## NbMo2Al (space group Fm-3m)
r2SCAN results
E_f: -0.05 eV atom⁻¹

## BaFe2Se4 (space group I4/m, no. 87)
r2SCAN results
E_f: -1.02 eV atom⁻¹

## orthorhombic BaTiO3
r2SCAN+rVV10 results
E_f: -3.49 eV atom⁻¹
expt.: BaTiO3 (P4mm): formation enthalpy -3.4405 eV/atom (298 K)

## La3Ir2PtGa3 (space group P-62m, no. 189)
r2SCAN results
E_f: -0.91 eV atom⁻¹

## AgInF4 (space group C2/c, no. 15)
r2SCAN results
E_f: -2.23 eV atom⁻¹

## NaPd6TlB2 (space group P6/mmm, no. 191)
r2SCAN results
E_f: -0.32 eV atom⁻¹

## Tm4SiN3 (space group P63/mmc, no. 194)
r2SCAN results
E_f: -1.71 eV atom⁻¹

## Zr2W3N5 (space group I4/mmm)
AM05 results
remark: doubtful: it includes the strain energy of another functional's geometry
E_f: -0.84 eV atom⁻¹

## Li2Ta3Os2Al (space group I-42d, no. 122), nonmagnetic calculation
PBE results
E_f: -0.26 eV atom⁻¹

## Ti2TaVO8 (space group P1, no. 1)
r2SCAN results
remark: doubtful: it includes the strain energy of another functional's geometry
E_f: -3.11 eV atom⁻¹

## Ag2BiSbSe4 (space group Imma, no. 74)
r2SCAN+rVV10 results
E_f: -0.27 eV atom⁻¹

## Ba7PdZn (space group C2/m)
r2SCAN results
E_f: -0.15 eV atom⁻¹

## VMoCSi (space group P3m1, no. 156)
MACE-MPA-0 (machine-learned potential) results
E_f: -0.21 eV atom⁻¹

## Pt2SBr2 (space group I-4m2, no. 119)
HSE06+D3 results
E_f: 0.16 eV atom⁻¹

## RbLiF2 (space group I-42d, no. 122)
r2SCAN results
E_f: -2.98 eV atom⁻¹

## TiRhAl2 (space group P3m1, no. 156)
PET-MAD-S 1.6 (machine-learned potential) results
E_f: -0.42 eV atom⁻¹

## SrZrSiO5 (space group C2/c, no. 15)
r2SCAN+rVV10 results
E_f: -3.48 eV atom⁻¹

## ScInAlN3 (space group P3m1, no. 156)
PBEsol results
E_f: -1.01 eV atom⁻¹

## Cs2Cd6As5 (space group R-3m, no. 166)
r2SCAN results
E_f: -0.35 eV atom⁻¹

## RhAsS (space group P213, no. 198)
r2SCAN+rVV10 results
E_f: -0.76 eV atom⁻¹

## CsV3O8 (space group Cm), no spin
r2SCAN results
E_f: -2.49 eV atom⁻¹

## Mg4As2Te (space group R-3m, no. 166)
r2SCAN+rVV10 results
E_f: -0.83 eV atom⁻¹

## P (space group P63/mmc, no. 194)
optB86b-vdW results
E_f: 0.14 eV atom⁻¹
expt.: P (red): formation enthalpy -18 kJ/mol (298 K)

## ZrRu2 (space group P63/mmc, no. 194)
r2SCAN results
E_f: -0.40 eV atom⁻¹